- Sc3P2 (Pnma): DFT (r2SCAN) net magnetic moment μ 0.2 μB per atom
- AgHfTi (P4/nmm, tetragonal): DFT (r2SCAN) magnitude of the spin contribution to the titanium magnetic moment in the presence of SOC 0.38 Bohr magnetons
- V3Ag (Cmmm): DFT (LDA) atomic volume 13 Å³ per atom
- Cu8Ge3 (C2/m): DFT (r2SCAN) mean Bader charge on copper atoms 0.04 e, mean Bader charge on germanium atoms -0.10 e
- amorphous Si39Al33Sr28 oxide: DFT (r2SCAN) (remark: a learned potential made the glass) zero-frequency dielectric constant 7.843
- B$_{2}$FeO$_{6}$Sc (R$\bar{3}$, rhombohedral): DFT (r2SCAN) (remark: not the ground state) lowest Γ-point phonon frequency excluding acoustic modes (imaginary reported as negative) 200.6 cm⁻¹
- CClN (Pmmn, orthorhombic), at p = 1.5 GPa: PET-OMAD-S+D3(BJ) (machine-learned potential) lowest Γ-point phonon frequency excluding acoustic modes (imaginary reported as negative) 87.41 cm⁻¹
- MgO$_{3}$Zn$_{2}$ (Imm2, orthorhombic), mobile electrons: HSE06 + spin-orbit coupling thermopower at 300 K for a doping level of 1e+18 cm⁻³ -338 uV/K, thermopower at 300 K for a doping level of 1e+19 cm⁻³ -156 uV/K, thermopower at 300 K for a doping level of 1e+20 cm⁻³ -43 uV/K
- Y3N2S (P63/mmc): DFT (r2SCAN) CIELAB lightness 52, a* (CIELAB colour) 16, CIELAB b* 18, chroma in the CIE L*a*b* colour space 24
- ordered Cs$_{2}$Na$_{0.25}$Li$_{0.75}$Ge$_{3}$As (R3, rhombohedral): hybrid DFT (HSE06) calculated band gap 2.2 eV
- AgBr$_{6}$FeRb$_{2}$ (Fm$\bar{3}$m, cubic): hybrid DFT (HSE06) largest sphere-integrated Fe moment magnitude 4.02 Bohr magnetons
- Cu$_{3}$I$_{2}$O$_{6}$Se$_{2}$ (C2/m, monoclinic): r²SCAN+rVV10 effective mass of electrons along the crystallographic b axis 0.66 m₀, electron effective mass at 3° from the normal to the ab plane 2.1 m₀, electron effective mass m$_{e}$* at 3° from a 3.7 m₀
- Zr2SSeTe2 (P3m1), -0.5% uniaxial strain along [11-20]: r²SCAN+D3(BJ) lowest Γ-point phonon frequency excluding acoustic modes (imaginary reported as negative) 23.82 cm⁻¹
- As$_{4}$K$_{7}$Nb (Pmn2$_{1}$, orthorhombic): r²SCAN+rVV10 Pugh's ductility index (B/G) 2.90, compressional wave velocity 3.13 km/s, transverse elastic wave velocity v$_{t}$ 1.52 km/s, average sound velocity 1.71 km/s, T$_{D}$ 161 K, amorphous limit of the lattice thermal conductivity 0.34 W/(m·K)
- calcium-ferrite-type CaGa$_{2}$O$_{4}$ (Pnma, orthorhombic), p-type transport: HSE06 + spin-orbit coupling thermopower at 600 K for a doping level of 1e+18 cm⁻³ 820 uV/K, thermopower at 600 K for a doping level of 1e+19 cm⁻³ 622 uV/K, thermopower at 600 K for a doping level of 1e+20 cm⁻³ 424 uV/K, thermopower at 600 K for a doping level of 1e+21 cm⁻³ 227 uV/K
- ClNdO$_{3}$Se (Pnma, orthorhombic): DFT (r2SCAN) effective mass of electrons along the crystallographic b axis 1.6 m₀, electron effective mass along c 3.9 m₀, effective electron mass in the a direction 4.2 m₀
- EuF$_{7}$Sn (P2$_{1}$, monoclinic): DFT (r2SCAN) Eu 5d electron count per atom (filled states) 0.9, centroid of the occupied Eu 5d PDOS (E$_{VBM}$ = 0) -3.24 eV, Eu 4f electron count per atom (filled states) 6.1, centroid of the occupied Eu 4f PDOS (E$_{VBM}$ = 0) -0.57 eV, Sn 5s electron count per atom (filled states) 0.5, centroid of the occupied Sn 5s PDOS (E$_{VBM}$ = 0) -6.67 eV
- platinum tetrafluoride (110) on top of tungsten diselenide (0001): r²SCAN+rVV10 ideal work of separation 0.393 J m-2, closest atomic contact across the interface 2.75 Å, interface dipole potential step ΔV 3.68 eV
- EuIO$_{6}$Zn (P312, trigonal): DFT (r2SCAN) net magnetic moment μ 0.7 μB per atom
- Te$_{3}$Zr$_{2}$ (C2/m, monoclinic): r²SCAN+rVV10 mean imaginary dielectric constant ε₂ due to interband transitions at wavelengths of 800 to 2500 nm 22
- HfRh2Al5 (Cm): DFT (r2SCAN) D$_{calc}$ 6.907 g/cm^3, average nearest-neighbor distance 2.559 Å, a 18.90 Å, b-axis lattice constant 3.007 Å, cell length c 4.399 Å, interaxial angle β in the conventional cell 93.47 °
- KCuCl2F (I4/mcm): r²SCAN+U E_above_hull 30 meV atom⁻¹, D$_{calc}$ 3.16 g/cm^3
- 2H-Br$_{2}$La (P6$_{3}$/mmc, hexagonal): r²SCAN+rVV10 and HSE06 ε$_{s}$ 8
- Tl3Cr2PaS6 (C2/m): DFT (r2SCAN) Pa 5f electron count per atom (filled states) 1.7, barycentre of the filled part of the Pa 5f band referenced to the Fermi energy -2.68 eV, S 3p electron count per atom (filled states) 4.5, barycentre of the filled part of the S 3p band referenced to the Fermi energy -3.96 eV